Ti3CAs in Cmcm
functional: r2SCAN
a-axis plasma energy: 3.9 eV
ħω_p,b: 2.4 eV
c-axis plasma frequency: 2.8 eV

ZrTaC2 in R-3m
functional: PBEsol+SOC
a-axis plasma energy: 5.9 eV
c-axis plasma frequency: 6.3 eV

PdCoP in P4/nmm
functional: r2SCAN
plasma frequency: 2.5 eV
rms electron speed at E_F: 0.37 ×10⁶ m/s
logarithmic average phonon frequency ω_log: 17 meV
Allen–Dynes root-mean-square phonon frequency ω_2: 26 meV
λ⟨(ħω)²⟩: 86 meV²
λ-weighted median phonon energy: 17 meV

TiAsTe in Immm
functional: r2SCAN
a-axis plasma energy: 2.0 eV
ħω_p,b: 1.2 eV
c-axis plasma frequency: 1.5 eV

Pt3Ta in Pmmn
functional: r2SCAN
a-axis plasma energy: 4.3 eV
ħω_p,b: 4.1 eV
c-axis plasma frequency: 2.7 eV

In3Pt2 in P-3m1
functional: PBEsol+SOC
plasma frequency: 5.0 eV
rms electron speed at E_F: 0.97 ×10⁶ m/s
logarithmic average phonon frequency ω_log: 9.8 meV
Allen–Dynes root-mean-square phonon frequency ω_2: 12 meV
λ⟨(ħω)²⟩: 30 meV²
λ-weighted median phonon energy: 9.4 meV

Hf2TlC in P63/mmc
functional: r2SCAN
a-axis plasma energy: 5.0 eV
c-axis plasma frequency: 1.9 eV

Al2Co2Ge in P-3m1
functional: r2SCAN
plasma frequency: 4.8 eV
rms electron speed at E_F: 0.45 ×10⁶ m/s
logarithmic average phonon frequency ω_log: 24 meV
Allen–Dynes root-mean-square phonon frequency ω_2: 27 meV
λ⟨(ħω)²⟩: 160 meV²
λ-weighted median phonon energy: 25 meV